{"compound": "Ho3CuGeS7", "space_group": "P63", "system": "(10-10) surface", "method": "r2SCAN", "remark": "4f levels left out", "surface ionization energy [eV]": 5.84}
{"compound": "Cd₈SeTe₇(210) surface", "space_group": "F4̄3m", "system": "terminated by Cd (out of 3 Cd), with Cd beneath, from the bulk band edges", "method": "r2SCAN+rVV10", "surface ionization energy [eV]": 5.63}
{"compound": "Al₂HgTe₄(010) surface", "space_group": "Pc", "method": "r2SCAN+rVV10", "surface ionization energy [eV]": 5.51}
{"compound": "IO₆PtRb(112̄0) surface", "space_group": "P312", "system": "10.4 Å film", "method": "TM", "surface ionization energy [eV]": 6.01}
{"compound": "Fe₂OS₂Sr(031) surface", "space_group": "Pmmn", "system": "terminated by half a layer of O, with 2 S beneath, from the bulk band edges", "method": "r2SCAN", "surface ionization energy [eV]": 4.51}
{"compound": "BiIO", "system": "sheet", "method": "HSE06@PBE", "ionization energy [eV]": 6.84}
{"compound": "CaTaO2N", "space_group": "Pmc21", "system": "(100) surface, ending in N over Ta, from the bulk band edges", "method": "HSE06", "surface ionization energy [eV]": 6.08}
{"compound": "ClIPb", "space_group": "P3m1", "system": "sheet, 3 layers", "method": "MS0", "remark": "doubtful", "surface ionization energy [eV]": 6.49}
{"compound": "AsGaSZn(010) surface", "space_group": "Pmn2₁", "method": "r2SCAN+rVV10", "surface ionization energy [eV]": 5.09}
{"compound": "O₃V(100) surface", "space_group": "C2/m", "system": "O-terminated, with O beneath, from the bulk band edges", "method": "HSE06", "surface ionization energy [eV]": 8.10}
{"compound": "alpha-P₄Ru(001) surface", "space_group": "P2₁/c", "system": "terminated by 2 P, with P beneath, from the bulk band edges", "method": "HSE06", "surface ionization energy [eV]": 5.89}
{"compound": "F₄La₂Te(101̄4) surface", "space_group": "R3̄m", "system": "F-terminated, with F and La beneath, from the bulk band edges", "method": "r2SCAN", "surface ionization energy [eV]": 4.94}
{"compound": "CuHg2GaTe4", "space_group": "I-42m", "system": "(001) surface", "method": "r2SCAN+rVV10", "surface ionization energy [eV]": 4.86}
{"compound": "SiP", "space_group": "R-3m", "system": "sheet, 1 layer", "method": "HISS", "surface ionization energy [eV]": 6.69}
{"compound": "BiTe₂", "space_group": "C2/m", "system": "sheet, 1 layer", "method": "optB86b-vdW", "surface ionization energy [eV]": 4.99}
{"compound": "Ca₈Sb₆Sr(112̄3) surface", "space_group": "R3̄", "system": "terminated by 3 Ca, with 3 Sb beneath, from the bulk band edges", "method": "r2SCAN+rVV10", "surface ionization energy [eV]": 3.23}
{"compound": "Ta2Ni3S8", "space_group": "Pbam", "system": "(110) surface, ending in Ni over S, S and Ta, from the bulk band edges", "method": "HSE06", "surface ionization energy [eV]": 6.07}
{"compound": "Ag₂F₆V(001) surface", "space_group": "P4₂/mnm", "system": "Ag-terminated, with 2 F beneath, from the bulk band edges", "method": "HSE06", "surface ionization energy [eV]": 7.01}
{"compound": "Al₃As₄Ga(210) surface", "space_group": "P4̄3m", "system": "terminated by half a layer of Al, with half a layer of As, Al (out of GaAl) and 2 As beneath, from the bulk band edges", "method": "HSE06", "surface ionization energy [eV]": 5.60}
{"compound": "O₇Ra₂Ta₂(010) surface", "space_group": "Cmcm", "method": "r2SCAN", "surface ionization energy [eV]": 7.07}
{"compound": "Sr2InOsO6", "space_group": "P21/c", "system": "(001) surface, ending in 2 O over InOs, from the bulk band edges", "method": "HSE06", "surface ionization energy [eV]": 5.47}
{"compound": "Ag2SiTe3", "space_group": "Cc", "system": "(11-1) surface, ending in Te over Te and Si, from the bulk band edges", "method": "HSE06", "surface ionization energy [eV]": 5.17}
{"compound": "Ag₃NbS₂Se₂(111) surface", "space_group": "Cmm2", "system": "terminated by AgSe (out of Ag₂Se), with AgNbSeS beneath, from the bulk band edges", "method": "HSE06", "surface ionization energy [eV]": 5.29}
{"compound": "CsN3O4", "space_group": "Pca21", "system": "(110) surface, ending in NO over O, half a plane of N4O2 and Cs, from the bulk band edges", "method": "HSE06", "surface ionization energy [eV]": 8.32}
{"compound": "double perovskite CuO₆Sr₂Te(100) surface", "system": "terminated by 2 O, with Sr₂CuTeO₂ beneath, from the bulk band edges", "method": "r2SCAN", "surface ionization energy [eV]": 5.89}
{"compound": "smirnite (Bi₂O₅Te)", "system": "(100) facet, terminated by 2 O, with Bi beneath, from the bulk band edges", "method": "HSE06", "surface ionization energy [eV]": 6.00}
{"compound": "CaTi2O4-type Al₂MgO₄(001) surface", "system": "terminated by half a layer of O, with Al beneath, from the bulk band edges", "method": "HSE06", "surface ionization energy [eV]": 8.35}
{"compound": "In2AlN3", "space_group": "Cmc21", "system": "(100) surface", "method": "r2SCAN", "surface ionization energy [eV]": 5.29}
{"compound": "H₂O₅Sr₃V₂(103) surface", "space_group": "Immm", "system": "terminated by half a layer of O, with Sr beneath, from the bulk band edges", "method": "r2SCAN", "surface ionization energy [eV]": 3.15}
{"compound": "N₂ScY(101̄7) surface", "space_group": "R3̄m", "system": "terminated by half a layer of Sc, with N beneath, from the bulk band edges", "method": "HSE06", "surface ionization energy [eV]": 3.25}
{"compound": "InAl2B2As5", "space_group": "R3m", "system": "(11-20) surface, 5.7 Å film", "method": "BEEF-vdW", "surface ionization energy [eV]": 4.69}
{"compound": "AsH₄NO₂(101̄) surface", "space_group": "P2₁/c", "system": "HAs-terminated, with HO₂ beneath, from the bulk band edges", "method": "HSE06", "surface ionization energy [eV]": 5.74}